DFT results

crystal	symmetry	system	theory	remark	result	expt.
BaBi2Mo4O16	C2/c	-	r2SCAN	-	mean on-site force constant Φii of Ba 72 N/m; mean on-site force constant Φii of Bi 140 N/m; mean on-site force constant Φii of Mo 890 N/m; mean on-site force constant Φii of O 236 N/m	-
AlSb(100) with a ZnTe(100) overlayer, fit 2	-	-	r2SCAN+rVV10 with dielectric-dependent hybrid r2SCAN band edges	-	valence band step from AlSb to ZnTe -0.08 eV	-
Pt5SSe8Te	P3m1	-	rev-vdW-DF2	-	enthalpy of formation -0.37 eV/atom	-
MnS2	P42/nmc	-	r2SCAN+rVV10	-	enthalpy of formation -0.37 eV/atom	MnS2 (Pa-3): formation enthalpy -223.9 kJ/mol (298 K)
Co3Zn(11-20)	P-6m2	5.0 Å slab	HSE12s	doubtful: the cells may be in different spin or electronic states, so their differences needn't come from the stated change	magnetization M 1.55 Bohr magnetons per atom	-
BaZnCuSi	R3m	-	PET-MAD-S 1.6 (machine-learned potential)	-	lowest ω_opt(Γ) (< 0 if imaginary) 88.93 1/cm	-
RbYCuBr6	P1	-	r2SCAN+rVV10	-	electron DOS mass mde 10 m_e; effective conduction band density of states (300 K) 8.1e+20 cm^-3; energy offset of the next same-spin conduction band 3.26 eV; effective hole mass 11 m_e; mh* (DOS) 7.2 m_e; NV (300 K) 4.9e+20 cm^-3	-
Tl2MgSnS4	I-42m	-	r2SCAN+rVV10	-	EFG Vzz (Sn) -4.92 ×10²¹ V/m²; η of the EFG at Sn 0.00; EFG Vzz (S) 12.3 ×10²¹ V/m²; η of the EFG at S 0.02; S quadrupolar coupling constant CQ (absolute value) 20.6 MHz; highest pure quadrupole resonance frequency of sulfur 10.3 MHz	-
ZB GaAs	-	As_Ga-In_Ga associate	HSE06	-	complex binding energy (energy released on pairing) for (As_Ga–In_Ga)^{2+} formed from As_Ga^{2+} + In_Ga^{0} 0.02 eV; complex binding energy (energy released on pairing) for (As_Ga–In_Ga)^{+} formed from As_Ga^{+} + In_Ga^{0} 0.00 eV; complex binding energy (energy released on pairing) for (As_Ga–In_Ga)^{0} formed from As_Ga^{0} + In_Ga^{0} -0.01 eV	-
bilayer with TeO2 on top of MoTe2	-	-	HSE06 with r2SCAN's spin-orbit shift	-	calculated Eg(MoTe2) 1.37 eV; calculated Eg(TeO2) 3.67 eV	-
TaNb5Se24I2	Cccm	-	GW (G₀W₀@r2SCAN)	doubtful: the cell's symmetry or starting geometry may have kept it from a lower structure	calculated energy gap 0.52 eV	-
TaNbIr	Fmmm	-	r2SCAN	-	enthalpy of formation -0.45 eV/atom	-
La3PTe2	P-3m1	-	r2SCAN+rVV10	-	resistivity–mean free path product along the worst axis 24.6 ×10⁻¹⁶ Ω m²	-
CaBi2B4O10	P-1	electrons in the conduction band	r2SCAN with spin–orbit coupling	-	thermoelectric power at 600 K and a carrier density of 1e+18 cm⁻³ -706 μV/K; thermoelectric power at 600 K and a carrier density of 1e+19 cm⁻³ -508 μV/K; thermoelectric power at 600 K and a carrier density of 1e+20 cm⁻³ -309 μV/K; thermoelectric power at 600 K and a carrier density of 1e+21 cm⁻³ -106 μV/K	-
VMo5	Cmmm	-	HSE03	-	lowest ω_opt(Γ) (< 0 if imaginary) 179.0 1/cm	-
BaBi2B4O10	P21/c	Sn on Bi's site, site 4e at 0.27 0.65 0.63	r2SCAN with HSE06 band edges	-	(+/0) CTL above the VBM 2.14 eV; (+/0) CTL below the CBM 2.56 eV; (0/-) CTL above the VBM 2.38 eV; (0/-) CTL below the CBM 2.32 eV	-
PbB4S7	Pmn21	-	r2SCAN	-	energy above the hull (EAH) 14 meV/atom; cohesive energy 4.55 eV/atom; crystallographic density Dx 4.02 g/cm3; formation energy with SOC -0.504 eV/atom	-
Ba4PbF10	I4/mmm	-	r2SCAN	-	energy above the hull (EAH) 4 meV/atom; cohesive energy 5.17 eV/atom; crystallographic density Dx 5.43 g/cm3; formation energy with SOC -3.828 eV/atom	-
sibirskite (CaBO2(OH))	-	-	r2SCAN	-	energy above the hull (EAH) 0.0 meV/atom; cohesive energy 5.76 eV/atom; crystallographic density Dx 2.61 g/cm3	-
CaRuRhGe2	I-4m2	-	r2SCAN	-	L* 73; CIELAB a* 4; colour coordinate b* 1; chroma (C*ab) 5	-
BaMg2(BO3)2	P-1	-	r2SCAN	-	frequency of the most intense IR-active phonon 1302 1/cm; infrared intensity IIR of the strongest IR-active phonon 2508 km/mol; IR intensity summed over all modes 7268 km/mol; highest polar longitudinal optical phonon frequency 1424 1/cm	-
CaY3Zr2N6	C2/m	-	r2SCAN	-	shear modulus 137 GPa; Young modulus 329 GPa; Poisson's ratio ν 0.20; crystallographic density Dx 5.83 g/cm3; B 184 GPa; universal anisotropy index A^U 0.01	-
NiPSe	P21/c	-	r2SCAN	-	PDOS(EF) of nickel 3d orbitals per eV per atom of Ni 0.70; PDOS(EF) of phosphorus 3p orbitals per eV per atom of P 0.38; PDOS(EF) of selenium 4p orbitals per eV per atom of Se 0.28	-
Sr4GaMoO8	Cmmm	-	r2SCAN+U and HSE06	has imaginary modes	high-frequency dielectric constant 4.02; refractive index n 2.01; linear birefringence 0.023; sub-bandgap reflectance 0.112; electronic polarizability 23.1 Å³ per formula unit; highest polar longitudinal optical phonon frequency 765 1/cm	-
Cu2CdSnTe3Se	Cm	-	HSE06 with spin–orbit coupling	-	smallest eigenvalue of the σ/τ tensor at zero doping and 300 K 4.9e-05 ×10¹⁸ per Ω m s; smallest eigenvalue of the σ/τ tensor at zero doping and 600 K 0.021 ×10¹⁸ per Ω m s; smallest eigenvalue of the σ/τ tensor at zero doping and 900 K 0.21 ×10¹⁸ per Ω m s	-
TiMn4Ga	C2/m	-	r2SCAN	-	shear modulus 60.7 GPa; Young modulus 148 GPa; Poisson's ratio ν 0.22; crystallographic density Dx 6.40 g/cm3; B 86.4 GPa; universal anisotropy index A^U 2.2	-
SrMgGe2O6	C2/c	-	r2SCAN	-	valence-band hole effective mass at an angle of 17° to a 2.0 m_e; hole mass along the b-axis 5.0 m_e; m* of holes at 17° from the normal to (001) 6.8 m_e	-
cubic Mg3P2	-	Li_Mg center, at the defect's most favorable μ limit	r2SCAN with HSE06 band edges	further charges may be stable	formation energy with the Fermi level at midgap 0.77 eV	-
La3Cu2Al7	R-3m	-	r2SCAN	-	resistivity–mean free path product along the worst axis 26.2 ×10⁻¹⁶ Ω m²	-
AlInP2(112) [zincblende (110)] with a rhombohedral MoS2(0001) overlayer	-	-	r2SCAN+rVV10 with HSE06 band edges	-	valence band step from AlInP2 to MoS2 0.0825 eV; conduction band step from AlInP2 to MoS2 -0.694 eV	-
CaMo0.75Fe0.25O3	Pnma	randomly mixed alloy	r2SCAN+U	One of its two starts of the spins gave no result, and may have been far lower, so its energies are only upper limits	mixing energy per atom (ΔE_mix) -59.2 meV/atom; symmetric Margules parameter W -1.578 eV per shared site; crystallographic density Dx 4.90 g/cm3; volume expansion relative to Vegard's rule 1.1 %	-
Rh2In5(1 1 -3)	C2/m	-	r2SCAN+rVV10	-	specific surface energy 1.08 J m⁻²	-